First-principles data

According to r²SCAN with HSE06 band edges, V_Al in BaAl4S7 [Pmn2_1, orthorhombic] (site 4b at 0.25 0.18 0.42) has a (3+/2+) thermodynamic transition level above the valence band edge of 0.28 eV, a (3+/2+) thermodynamic transition level below the conduction band edge of 3.88 eV, a (2+/+) thermodynamic transition level above the valence band edge of 0.69 eV, a (2+/+) thermodynamic transition level below the conduction band edge of 3.46 eV, a (+/-) thermodynamic transition level above the valence band edge of 1.38 eV and a (+/-) thermodynamic transition level below the conduction band edge of 2.77 eV. According to HSE06, Li on Zn's site in Ba2ZnSi2O7 [C2/c] (remark: further charges may be stable) has a (0/-) thermodynamic transition level above the valence band edge of 0.86 eV and a (0/-) thermodynamic transition level below the conduction band edge of 5.06 eV. According to r2SCAN, Al on Si's site next to a vacancy of C in 3C-SiC [F-43m] has a (+/0) thermodynamic transition level above the valence band edge of 1.65 eV. At the r²SCAN with HSE06 band edges level, O_i in BGO (bismuth germanate) (remark: further charges may be stable) shows a (+/0) thermodynamic transition level above the valence band edge of 0.81 eV, a (+/0) thermodynamic transition level below the conduction band edge of 4.15 eV, a (0/2-) thermodynamic transition level above the valence band edge of 1.86 eV and a (0/2-) thermodynamic transition level below the conduction band edge of 3.10 eV. At the r2SCAN level, Si on Hf's site next to Ti on Hf's site in monoclinic HfO2 [P21/c] (remark: the host may rearrange around Si_Hf–Ti_Hf(+2)) shows a (2+/+) thermodynamic transition level above the valence band edge of -0.27 eV. At the r²SCAN with HSE06 band edges level, Al on Si's site in coesite (SiO2) [C2/c] (site 8f at 0.22 0.41 0.46) (remark: further charges may be stable) shows a (0/-) thermodynamic transition level above the valence band edge of 2.34 eV and a (0/-) thermodynamic transition level below the conduction band edge of 5.37 eV. According to HSE06, a C_Si-Au_Si pair in silicon-I (remark: at or just beyond a band edge in HSE06) has a (-/2-) thermodynamic transition level above the valence band edge of 1.17 eV and a (-/2-) thermodynamic transition level below the conduction band edge of -0.02 eV. According to HSE06, Sn on In's site in In2GaF5 [C2/c] has a (+/-) thermodynamic transition level above the valence band edge of 2.08 eV and a (+/-) thermodynamic transition level below the conduction band edge of 0.83 eV.